Simulation summary

compound; symmetry; method; remark; result; expt.
RuCaSi₃; I4mm; DFT-r2SCAN; -; calculated band gap 0.00 eV; -
ZnSr₂H₆; P3̄m1; DFT-HSE06; -; "calculated least direct gap 2.62 eV; calculated band gap with spin-orbit coupling 2.05 eV"; -
GaZnNi₂; Fm3̄m; DFT-r2SCAN; -; bulk modulus 175 GPa; -
CsHf₂As₃O₁₂; R3̄c; DFT-r2SCAN; -; net magnetic moment 0.00 μB per atom; -
HgCdI4; I-4; DFT-r2SCAN; -; "shear modulus 4 GPa; Young's modulus 11 GPa"; -
Hg2Ni2OF6; Fd-3m; r2SCAN+U; -; "shear modulus 33.7 GPa; Young's modulus 92.3 GPa; Poisson ratio 0.37; density 7.74 g/cm³; hydrostatic bulk modulus 118 GPa; universal anisotropy index 0.01"; -
Sr2SnTe3; Immm; r2SCAN + spin-orbit coupling; The undoped crystal's own electrons and holes change the coefficient by 10 μV/K or more up to 10¹⁸ per cm³ at 900 K, and the second set's often at heavier doping and lower temperature too. Those values hang on the gap, and on giving electrons and holes the same relaxation time. r2SCAN usually makes a gap too narrow. HSE06 gives these bands a gap of 1.56 eV; "undoped Seebeck coefficient (a, 900 K) -224 μV/K; undoped Seebeck coefficient (b, 900 K) -372 μV/K; undoped Seebeck coefficient (c, 900 K) 635 μV/K"; -
Dy on GaAs(110); -; r2SCAN with HSE06 band edges; "this method failed a lab check: a barrier's change between two contacts on one III–V crystal; this method failed a lab check: a barrier's change between two nitrides or other such compounds on Si or Ge; 4f levels left out"; "electron barrier 0.552 eV; hole barrier 0.674 eV"; Dy on GaAs: Schottky barrier for electrons = 0.85 eV (single crystal, (100) face, n-type, I-V)